DFT results

Li3Ce3NpS8 [R-3m] by r2SCAN -> computed smallest direct band-gap energy E_g,dir 0.25 eV
Cs3AsO4 [Pnma] by r2SCAN -> computed smallest direct band-gap energy E_g,dir 4.19 eV